{"formula": "RbBaF3", "sg": "Pnma, #62", "xc": "r2SCAN meta-GGA", "unit cell volume [Å³]": 458.6, "number of atoms in the cell": 20}
{"formula": "InGa2P3", "sg": "Cmc21, #36", "xc": "PET-OMAD-S (machine-learned potential)", "unit cell volume [Å³]": 522.5, "number of formula units Z": 4}
{"formula": "Gd2O3 (gadolinium sesquioxide)", "sg": "P-4m2, #115", "xc": "r2SCAN meta-GGA", "unit cell volume [Å³]": 81.55, "number of formula units Z": 1}
{"formula": "WAl12", "sg": "Im-3", "xc": "GGA-PBE", "unit cell volume [Å³]": 436.4, "number of formula units Z": 2, "volume per atom [Å³]": 16.78}
{"formula": "LiTaIrIn", "sg": "F-43m, #216", "xc": "GGA-PBEsol", "unit cell volume [Å³]": 247.8, "number of formula units Z": 4}
{"formula": "Na2NpPuS4", "sg": "P2/m, #10", "xc": "r2SCAN meta-GGA", "unit cell volume (Z = 1) [Å³]": 191.7, "volume per atom [Å³]": 23.96}
{"formula": "KZnAs", "sg": "P4/nmm", "xc": "DFT-LDA", "unit cell volume [Å³]": 135.4, "number of atoms in the cell": 6}
{"formula": "LaY5Sc2O12", "sg": "P1, #1", "xc": "GGA-PBEsol", "unit cell volume (Z = 1) [Å³]": 284.7}
{"formula": "Mg2GeSn3O6", "sg": "Cm, #8", "xc": "r2SCAN meta-GGA", "unit cell volume [Å³]": 413.1, "number of formula units Z": 2}
{"formula": "NaCoSnO4", "sg": "P-6, #174", "xc": "r2SCAN meta-GGA", "unit cell volume [Å³]": 220.5, "number of atoms in the cell": 21}
{"formula": "Mg2BrI3", "sg": "Pm, #6", "xc": "DFT-LDA", "unit cell volume (6 atoms) [Å³]": 183.7}
{"formula": "C15 YIr2", "sg": "Fd-3m", "xc": "GGA-PBEsol", "unit cell volume [Å³]": 420.8, "number of formula units Z": 8}